First-principles data

At the DFT-r2SCAN level, C6Hf5Nb [C2/m, #12] shows a convex hull distance ΔE_hull of 0.0 meV per atom, an E_coh per atom of 8.02 eV per atom, a D(EF) of 0.16 per eV per atom, a band value of the electronic specific heat coefficient of 4.7 mJ/(mol K²), a crystal density of 11.95 g/cm³ and a formation energy per atom including spin-orbit coupling of -1.027 eV per atom.
At the DFT-r2SCAN level, Ir2SrTaZr [I-4m2, #119] shows a convex hull distance ΔE_hull of 30 meV per atom, an E_coh per atom of 6.58 eV per atom, a D(EF) of 0.57 per eV per atom, a band value of the electronic specific heat coefficient of 6.75 mJ/(mol K²), a crystal density of 11.2 g/cm³ and a formation energy per atom including spin-orbit coupling of -0.642 eV per atom.
According to r2SCAN+U, O6VY3 [Cmc2_1, #36] has a lattice vibrational entropy at 50 K of 10 J/(mol K), a lattice vibrational entropy at 100 K of 44 J/(mol K), a lattice vibrational entropy at 200 K of 127 J/(mol K), a lattice vibrational entropy at 298 K of 199 J/(mol K), a lattice vibrational entropy at 600 K of 353 J/(mol K) and a lattice vibrational entropy at 1000 K of 475 J/(mol K).
According to PBEsol+DMFT, Co8Fe [I4/mmm, #139] (uniaxially strained by -2% along [100]) has a Sommerfeld constant of 99.36 mJ/(mol K²).